| crystal | functional | net moment [μB per formula unit] |
|---|---|---|
| defect chalcopyrite Al₂HgTe₄ | HSE06 | 0.00 |